When AgMnAlTe3 (silver manganese aluminum telluride) (Cm, #8) is calculated with r2SCAN0 (remark: not the ground state), the net moment is 5.00 μB/formula unit.

When KGa(SO4)2 (potassium gallium sulfate) (C2/m, #12) is calculated with DFT (r2SCAN), the net moment is 0.00 μB/formula unit.

When Li2RuBr6 (lithium ruthenium bromide) (R-3, #148) is calculated with HLE16 (remark: another spin order may be lower), the net moment is 2.00 μB/formula unit.

We ran DFT (r2SCAN) on Ag2Ge13O24 (Pm, #6) and found that its net moment is 0.00 μB/formula unit.

When MnFe2PtCo2 (P2/m) is calculated with DFT (LDA) (remark: another spin order may be lower), the net moment is 13.05 μB/formula unit.

We ran r2SCAN+U on NiAg2PO4 (Pmn2_1, #31) and found that its net moment is 0.00 μB/formula unit.

We ran DFT (r2SCAN) on InKSb3P (P2_1/m, #11) and found that its net moment is 0.00 μB/formula unit.

When Ni3Bi (I4/mmm) is calculated with DFT (r2SCAN), the net moment is 0.00 μB/formula unit.